We ran r2SCAN+rVV10 on Ba3 Ce1 Cr1 S6 (R-3c) and found that its electric field gradient Vzz at Ba is -6.32 ×10²¹ V/m², its (Vxx − Vyy)/Vzz at the Ba site is 0.94, its magnitude of the Ba quadrupole coupling constant is 36.1 MHz, its highest Ba NQR frequency is 20.5 MHz, its electric field gradient Vzz at Cr is -0.57 ×10²¹ V/m² and its (Vxx − Vyy)/Vzz at the Cr site is 0.00.

We ran DFT-r2SCAN on Al2 Mg1 Pd2 (P4/mbm) and found that its electric field gradient Vzz at Mg is 2.64 ×10²¹ V/m², its (Vxx − Vyy)/Vzz at the Mg site is 0.00, its magnitude of the Mg quadrupole coupling constant is 12.7 MHz, its highest Mg NQR frequency is 3.81 MHz, its electric field gradient Vzz at Pd is 4.89 ×10²¹ V/m² and its (Vxx − Vyy)/Vzz at the Pd site is 0.77.

We ran DFT-r2SCAN on B1 Ir1 Mg1 Ni2 (P4/mmm) and found that its electric field gradient Vzz at Mg is 1.28 ×10²¹ V/m², its (Vxx − Vyy)/Vzz at the Mg site is 0.00, its magnitude of the Mg quadrupole coupling constant is 6.14 MHz, its highest Mg NQR frequency is 1.84 MHz, its electric field gradient Vzz at Ni is 3.54 ×10²¹ V/m² and its (Vxx − Vyy)/Vzz at the Ni site is 0.47.

When Ir2 La1 Nb1 Ti1 (I-4m2) is calculated with DFT-r2SCAN, the electric field gradient Vzz at La is 7.98 ×10²¹ V/m², the (Vxx − Vyy)/Vzz at the La site is 0.00, the magnitude of the La quadrupole coupling constant is 39.8 MHz, the highest La NQR frequency is 8.52 MHz, the electric field gradient Vzz at Ti is 4.71 ×10²¹ V/m² and the (Vxx − Vyy)/Vzz at the Ti site is 0.00.

When In1 Rh2 Y2 (C2/c) is calculated with DFT-r2SCAN, the electric field gradient Vzz at Y is 4.99 ×10²¹ V/m², the (Vxx − Vyy)/Vzz at the Y site is 0.86, the electric field gradient Vzz at Rh is 9.36 ×10²¹ V/m², the (Vxx − Vyy)/Vzz at the Rh site is 0.89, the electric field gradient Vzz at In is -11.8 ×10²¹ V/m² and the (Vxx − Vyy)/Vzz at the In site is 0.02.

When Ga2 Sn1 V9 (Pmmm) is calculated with DFT-r2SCAN, the electric field gradient Vzz at Sn is 1.20 ×10²¹ V/m² and the (Vxx − Vyy)/Vzz at the Sn site is 0.68.

When Mn1 Se1 Te1 (F-43m) is calculated with DFT-r2SCAN, the electric field gradient Vzz at Se is -4.19 ×10²¹ V/m² and the (Vxx − Vyy)/Vzz at the Se site is 0.11.

When B2 Mg1 Rh3 (P6/mmm) is calculated with DFT-r2SCAN, the electric field gradient Vzz at Mg is -0.13 ×10²¹ V/m², the (Vxx − Vyy)/Vzz at the Mg site is 0.00, the magnitude of the Mg quadrupole coupling constant is 0.607 MHz, the highest Mg NQR frequency is 0.182 MHz, the electric field gradient Vzz at Rh is -3.77 ×10²¹ V/m² and the (Vxx − Vyy)/Vzz at the Rh site is 0.04.

We ran DFT-r2SCAN on Ga1 Sn1 Zn2 (I-42d) and found that its electric field gradient Vzz at Zn is -5.33 ×10²¹ V/m², its (Vxx − Vyy)/Vzz at the Zn site is 0.27, its magnitude of the Zn quadrupole coupling constant is 15.7 MHz, its highest Zn NQR frequency is 4.65 MHz, its electric field gradient Vzz at Ga is -11.7 ×10²¹ V/m² and its (Vxx − Vyy)/Vzz at the Ga site is 0.00.

When Ge4 Rh4 Y3 (Immm) is calculated with DFT-r2SCAN, the electric field gradient Vzz at Rh is -5.60 ×10²¹ V/m² and the (Vxx − Vyy)/Vzz at the Rh site is 0.62.

We ran DFT-r2SCAN on NaLi2PaS4 (P2/m) and found that its electric field gradient Vzz at Na is -0.31 ×10²¹ V/m², its (Vxx − Vyy)/Vzz at the Na site is 0.68, its magnitude of the Na quadrupole coupling constant is 0.789 MHz, its highest Na NQR frequency is 0.423 MHz, its electric field gradient Vzz at Pa is -23.0 ×10²¹ V/m² and its (Vxx − Vyy)/Vzz at the Pa site is 0.95.

When ZrRh6Ga5 (Cmmm) is calculated with DFT-r2SCAN, the electric field gradient Vzz at Zr is -0.24 ×10²¹ V/m², the (Vxx − Vyy)/Vzz at the Zr site is 0.37, the magnitude of the Zr quadrupole coupling constant is 1.01 MHz and the highest Zr NQR frequency is 0.297 MHz.

We ran DFT-r2SCAN on Cu2GaSe2S (Cc) and found that its electric field gradient Vzz at Ga is -2.69 ×10²¹ V/m², its (Vxx − Vyy)/Vzz at the Ga site is 0.80, its magnitude of the Ga quadrupole coupling constant is 11.1 MHz, its highest Ga NQR frequency is 6.12 MHz, its electric field gradient Vzz at S is 5.60 ×10²¹ V/m² and its (Vxx − Vyy)/Vzz at the S site is 0.12.

We ran DFT-r2SCAN on Cu1 Ge1 Sc2 (P2_1/m) and found that its electric field gradient Vzz at Cu is 5.87 ×10²¹ V/m², its (Vxx − Vyy)/Vzz at the Cu site is 0.38, its magnitude of the Cu quadrupole coupling constant is 31.2 MHz, its highest Cu NQR frequency is 16.0 MHz, its electric field gradient Vzz at Ge is 2.47 ×10²¹ V/m² and its (Vxx − Vyy)/Vzz at the Ge site is 0.26.

We ran DFT-r2SCAN on Ni1 S3 Sn1 Ti1 (P2_1/m) and found that its electric field gradient Vzz at Ni is 1.74 ×10²¹ V/m², its (Vxx − Vyy)/Vzz at the Ni site is 0.16, its magnitude of the Ni quadrupole coupling constant is 6.83 MHz, its highest Ni NQR frequency is 3.43 MHz, its electric field gradient Vzz at Ti is -1.90 ×10²¹ V/m² and its (Vxx − Vyy)/Vzz at the Ti site is 0.35.

We ran DFT-r2SCAN on MnPtSi (Pnma) and found that its electric field gradient Vzz at Mn is -1.32 ×10²¹ V/m², its magnitude of the Mn quadrupole coupling constant is 10.6 MHz, its highest Mn NQR frequency is 3.15 MHz, its electric field gradient Vzz at Si is 1.39 ×10²¹ V/m² and its (Vxx − Vyy)/Vzz at the Si site is 0.69.

We ran r2SCAN+U on C1 Fe1 Li3 O7 P1 (P2_1/m) and found that its electric field gradient Vzz at Fe is 13.1 ×10²¹ V/m², its (Vxx − Vyy)/Vzz at the Fe site is 0.42, its electric field gradient Vzz at C is 3.16 ×10²¹ V/m², its (Vxx − Vyy)/Vzz at the C site is 0.08, its electric field gradient Vzz at P is 1.57 ×10²¹ V/m² and its (Vxx − Vyy)/Vzz at the P site is 0.84.

When Ag3GaAl6 (P-3m1) is calculated with DFT-r2SCAN, the electric field gradient Vzz at Ga is -2.91 ×10²¹ V/m², the (Vxx − Vyy)/Vzz at the Ga site is 0.00, the magnitude of the Ga quadrupole coupling constant is 12.0 MHz and the highest Ga NQR frequency is 6.02 MHz.

We ran DFT-r2SCAN on BiCuS (Pnma) and found that its electric field gradient Vzz at Bi is 74.3 ×10²¹ V/m², its (Vxx − Vyy)/Vzz at the Bi site is 0.11, its magnitude of the Bi quadrupole coupling constant is 758 MHz, its highest Bi NQR frequency is 126 MHz, its electric field gradient Vzz at Cu is 10.8 ×10²¹ V/m² and its (Vxx − Vyy)/Vzz at the Cu site is 0.13.

We ran DFT-r2SCAN on Ag2ZrF6 (C2/c) and found that its electric field gradient Vzz at Ag is 5.62 ×10²¹ V/m², its (Vxx − Vyy)/Vzz at the Ag site is 0.38, its electric field gradient Vzz at Zr is 9.37 ×10²¹ V/m², its (Vxx − Vyy)/Vzz at the Zr site is 0.77, its magnitude of the Zr quadrupole coupling constant is 39.9 MHz and its highest Zr NQR frequency is 11.0 MHz.

When B12 Ca1 Sn1 (Fm-3m) is calculated with DFT-r2SCAN, the electric field gradient Vzz at Ca is 0.00 ×10²¹ V/m², the electric field gradient Vzz at Sn is 0.00 ×10²¹ V/m², the electric field gradient Vzz at B is -1.29 ×10²¹ V/m², the (Vxx − Vyy)/Vzz at the B site is 0.03, the magnitude of the B quadrupole coupling constant is 1.26 MHz and the highest B NQR frequency is 0.632 MHz.

We ran r2SCAN+rVV10 on C17H15NNiO5S (P-1) and found that its electric field gradient Vzz at N is -7.26 ×10²¹ V/m², its (Vxx − Vyy)/Vzz at the N site is 0.08, its magnitude of the N quadrupole coupling constant is 3.59 MHz, its highest N NQR frequency is 2.77 MHz, its electric field gradient Vzz at Ni is 9.27 ×10²¹ V/m² and its (Vxx − Vyy)/Vzz at the Ni site is 0.02.

We ran DFT-r2SCAN on Cu1 Ge2 Ni5 (Pbam) and found that its electric field gradient Vzz at Cu is -5.24 ×10²¹ V/m², its (Vxx − Vyy)/Vzz at the Cu site is 0.09, its magnitude of the Cu quadrupole coupling constant is 27.9 MHz, its highest Cu NQR frequency is 14.0 MHz, its electric field gradient Vzz at Ge is -1.29 ×10²¹ V/m² and its (Vxx − Vyy)/Vzz at the Ge site is 0.51.

We ran r2SCAN+rVV10 on Sb4 Sr3 Zn2 (C2/m) and found that its electric field gradient Vzz at Zn is 1.53 ×10²¹ V/m², its (Vxx − Vyy)/Vzz at the Zn site is 0.31, its magnitude of the Zn quadrupole coupling constant is 4.51 MHz and its highest Zn NQR frequency is 1.33 MHz.